Calculated properties

orthorhombic RbKTe₂ (space group Pbam, no. 55) / r²SCAN+rVV10 / unit cell volume: 1186 Å³ / number of atoms in the cell: 32
trigonal TiW₃Re₂ (space group P3̄m1, no. 164) / r2SCAN meta-GGA / unit cell volume (6 atoms): 92.40 Å³
orthorhombic Nb₆MoRu (space group Pmmm, no. 47) / DFT (PBEsol) / unit cell volume (Z = 1): 133.0 Å³ / volume per atom: 16.62 Å³
MgCrAs (space group P4/nmm) / r2SCAN meta-GGA / unit cell volume (Z = 2): 117.3 Å³
hexagonal Zr₃Co₃Ge₂Si (space group P6̄, no. 174) / DFT (PBEsol) / unit cell volume (Z = 1): 133.1 Å³
FePd3Au (space group Cmcm) / HISS / unit cell volume: 309.4 Å³ / number of atoms in the cell: 20
BaZnO2 (space group P4/nmm) / rigid-ion Morse (force field) / unit cell volume: 118.5 Å³ / number of formula units Z: 2 / volume per atom: 14.82 Å³
lautite (CuAsS) (space group Pnma, no. 62) / RPBE / unit cell volume: 256.1 Å³ / number of formula units Z: 4 / volume per atom: 21.34 Å³
orthorhombic CsMg₄Bi₃ (space group Cmcm, no. 63) / r²SCAN+rVV10 / unit cell volume: 1046 Å³ / number of formula units Z: 4 / volume per atom: 32.68 Å³
tetragonal Al₂SbBi (space group I4̄2d, no. 122) / DFT-LDA / unit cell volume (Z = 4): 472.6 Å³ / volume per atom: 29.54 Å³
β-Cu2P2O7 (space group C2/m) / DFT (PBEsol) / unit cell volume (Z = 2): 243.6 Å³
orthorhombic GdPtZn₂Ga₂ (space group Cmcm, no. 63) / r²SCAN+rVV10 / unit cell volume (Z = 4): 423.1 Å³ / volume per atom: 17.63 Å³